Computed values

When a hydrogen interstitial defect in Rb2Cd(SeO3)2 (space group R-3m) is calculated with HSE06, the transition level (+/-) above E_v is 3.47 eV and the transition level (+/-) below E_c is 1.98 eV.